Computed values

TaB₂ (tantalum diboride) [I4₁/amd, No. 141]
functional: DFT-r2SCAN
highest phonon energy: 97 meV

Zr₆Pd₇Al₁₆ [Fm3̄m, No. 225]
functional: DFT-r2SCAN
highest phonon energy: 48 meV

ordered Hf₀.₅Zr₀.₅O₂ [P1̄, No. 2], p-type conduction
functional: PBEsol on HSE06 bands
highest phonon energy: 100 meV

corundum-type gallium oxide, p-type conduction
functional: PBEsol on HSE06 bands
remark: The power factor isn't converged with the carriers' mesh of wavevectors
highest phonon energy: 88 meV

SrBi₃ [Pm3̄m, No. 221]
functional: PBEsol with spin–orbit coupling
highest phonon energy: 14 meV

La₂Rh₃Si₅ [Ibam, No. 72]
functional: DFT-r2SCAN
highest phonon energy: 46 meV

Sc₄Ni₃Rh [Pmmm, No. 47]
functional: DFT-r2SCAN
highest phonon energy: 39 meV

Cu7Si [Fm-3m]
functional: DFT-r2SCAN
highest phonon energy: 36 meV

DyCoC₂ [Amm2, No. 38]
functional: DFT-r2SCAN
highest phonon energy: 160 meV

TiNb₃Ga₂C₂ [P3m1, No. 156]
functional: DFT-r2SCAN
highest phonon energy: 81 meV

Sc₈As₄S₃ [C2/m, No. 12]
functional: DFT-r2SCAN
highest phonon energy: 37 meV

LaCuSb₂ [P4/nmm, No. 129]
functional: DFT-r2SCAN
highest phonon energy: 21 meV